Simulation summary

## Os2Si3 (space group Pbcn)
r2SCAN results
formation energy from the elements: -0.45 eV per atom
expt.: formation enthalpy -49.5 kcal/mol (298 K)

## MgZn4SeS2Te2 (space group Cm)
SevenNet-0 (machine-learned potential) results
formation energy from the elements: -0.74 eV per atom

## Al2InNAs2 (space group P3m1)
PET-OMat-S (machine-learned potential) results
formation energy from the elements: -0.19 eV per atom

## In6IrO12 (space group R-3)
LDA results
remark: doubtful: it includes the strain energy of another functional's geometry
formation energy from the elements: -1.71 eV per atom

## EuF3 (space group Pnma)
HSE06 results
formation energy from the elements: -3.87 eV per atom
expt.: formation enthalpy -1584 kJ/mol

## RuSrP (space group P4/nmm)
MS1 results
remark: doubtful: it includes the strain energy of another functional's geometry
formation energy from the elements: -0.80 eV per atom

## AlCdSbS (space group Pca21)
r2SCAN results
formation energy from the elements: -0.57 eV per atom

## Y2Sr2Si2O (space group I4/mmm)
r2SCAN results
formation energy from the elements: -1.43 eV per atom

## In2Pd (space group P4/mmm)
LAK results
formation energy from the elements: -0.39 eV per atom

## GaAuY4O (space group Cmcm)
r2SCAN results
formation energy from the elements: -1.39 eV per atom

## Zr5HfO6 (space group P-62m)
SCAN results
remark: doubtful: it includes the strain energy of another functional's geometry
formation energy from the elements: -2.98 eV per atom

## RuLaGe (space group P4/nmm)
r2SCAN results
formation energy from the elements: -0.74 eV per atom

## Mg2Ba2O2SeTe (space group P3m1)
r2SCAN results
formation energy from the elements: -2.25 eV per atom

## SrAuAs (space group P63/mmc)
r2SCAN results
formation energy from the elements: -1.07 eV per atom

## Np3PbTl2O12 (space group C2/m)
r2SCAN+U results
formation energy from the elements: -2.20 eV per atom

## In2GaBAs4 (space group I-42m)
MACE-MPA-0 (machine-learned potential) results
formation energy from the elements: -0.06 eV per atom